Al4Mn2O18Si5 [Cccm], absolute temperature 600 K
functional: r2SCAN+U
50% quantile of the κL-weighted phonon frequency distribution: 58 cm-1
90% quantile of the κL-weighted phonon frequency distribution: 290 cm-1

CuWO4 (copper tungstate) [P-1], absolute temperature 600 K
functional: r2SCAN meta-GGA
50% quantile of the κL-weighted phonon frequency distribution: 47 cm-1
90% quantile of the κL-weighted phonon frequency distribution: 235 cm-1

GdNaSe2 [R-3m], absolute temperature 600 K
functional: r2SCAN+rVV10
50% quantile of the κL-weighted phonon frequency distribution: 66 cm-1
90% quantile of the κL-weighted phonon frequency distribution: 124 cm-1

B4La2O9 [P-1], absolute temperature 300 K
functional: r2SCAN meta-GGA
50% quantile of the κL-weighted phonon frequency distribution: 63 cm-1
90% quantile of the κL-weighted phonon frequency distribution: 161 cm-1

B4TbW [Pbam], absolute temperature 300 K
functional: r2SCAN meta-GGA
50% quantile of the κL-weighted phonon frequency distribution: 90 cm-1
90% quantile of the κL-weighted phonon frequency distribution: 140 cm-1

FeRbS2 [C2/c], absolute temperature 600 K
functional: r2SCAN+rVV10
50% quantile of the κL-weighted phonon frequency distribution: 55 cm-1
90% quantile of the κL-weighted phonon frequency distribution: 205 cm-1

Ca2GeMnO6 [P2_1/c], absolute temperature 600 K
functional: r2SCAN+U
50% quantile of the κL-weighted phonon frequency distribution: 91 cm-1
90% quantile of the κL-weighted phonon frequency distribution: 281 cm-1

BaLaNO [Pca2_1], absolute temperature 600 K
functional: r2SCAN meta-GGA
50% quantile of the κL-weighted phonon frequency distribution: 48 cm-1
90% quantile of the κL-weighted phonon frequency distribution: 115 cm-1

CaYBiSe4 [P2/m], at 600 K
functional: r2SCAN+rVV10
50% quantile of the κL-weighted phonon frequency distribution: 43 cm-1
90% quantile of the κL-weighted phonon frequency distribution: 143 cm-1

Ba2CuO3 [Immm], at 300 K
functional: r2SCAN meta-GGA
50% quantile of the κL-weighted phonon frequency distribution: 57 cm-1
90% quantile of the κL-weighted phonon frequency distribution: 189 cm-1

MnO3Zr [R3c], absolute temperature 300 K
functional: r2SCAN+U
50% quantile of the κL-weighted phonon frequency distribution: 68 cm-1
90% quantile of the κL-weighted phonon frequency distribution: 191 cm-1

Cl4CrLi [Imma], absolute temperature 300 K
functional: r2SCAN+U
50% quantile of the κL-weighted phonon frequency distribution: 57 cm-1
90% quantile of the κL-weighted phonon frequency distribution: 161 cm-1

GaInSSe3Zn [P1], absolute temperature 300 K
functional: r2SCAN+rVV10
50% quantile of the κL-weighted phonon frequency distribution: 37 cm-1
90% quantile of the κL-weighted phonon frequency distribution: 64 cm-1

ordered Cd0.5Zn0.5Se [P-4m2], absolute temperature 300 K
functional: r2SCAN+rVV10
50% quantile of the κL-weighted phonon frequency distribution: 33 cm-1
90% quantile of the κL-weighted phonon frequency distribution: 83 cm-1

Cu2HfTe3 [C2/m], absolute temperature 600 K
functional: r2SCAN meta-GGA
50% quantile of the κL-weighted phonon frequency distribution: 27 cm-1
90% quantile of the κL-weighted phonon frequency distribution: 60 cm-1

P3ScSr3 [Pnma], absolute temperature 600 K
functional: r2SCAN+rVV10
50% quantile of the κL-weighted phonon frequency distribution: 48 cm-1
90% quantile of the κL-weighted phonon frequency distribution: 148 cm-1

InPd2SbZr2 [I-42d], absolute temperature 300 K
functional: r2SCAN meta-GGA
50% quantile of the κL-weighted phonon frequency distribution: 58 cm-1
90% quantile of the κL-weighted phonon frequency distribution: 141 cm-1

Ba2Mn2OSb2 [P6_3/mmc], absolute temperature 300 K
functional: r2SCAN+rVV10
50% quantile of the κL-weighted phonon frequency distribution: 53 cm-1
90% quantile of the κL-weighted phonon frequency distribution: 93 cm-1

TaAs (tantalum arsenide) [I4_1md], absolute temperature 600 K
functional: r2SCAN meta-GGA
50% quantile of the κL-weighted phonon frequency distribution: 72 cm-1
90% quantile of the κL-weighted phonon frequency distribution: 133 cm-1

CuIn5Se4S4 [P-42m], at 300 K
functional: r2SCAN+rVV10
50% quantile of the κL-weighted phonon frequency distribution: 33 cm-1
90% quantile of the κL-weighted phonon frequency distribution: 68 cm-1

AgCd2InSe4 [I-42m], at 300 K
functional: r2SCAN+rVV10
50% quantile of the κL-weighted phonon frequency distribution: 22 cm-1
90% quantile of the κL-weighted phonon frequency distribution: 84 cm-1

Sr2SnSe3F2 [Pnma], at 300 K
functional: r2SCAN meta-GGA
50% quantile of the κL-weighted phonon frequency distribution: 36 cm-1
90% quantile of the κL-weighted phonon frequency distribution: 200 cm-1

Cu3PtO6 [R3], at 300 K
functional: r2SCAN meta-GGA
50% quantile of the κL-weighted phonon frequency distribution: 69 cm-1
90% quantile of the κL-weighted phonon frequency distribution: 169 cm-1

ordered Mg0.75Cd0.25O [Pmn2_1], absolute temperature 600 K
functional: r2SCAN meta-GGA
50% quantile of the κL-weighted phonon frequency distribution: 56 cm-1
90% quantile of the κL-weighted phonon frequency distribution: 273 cm-1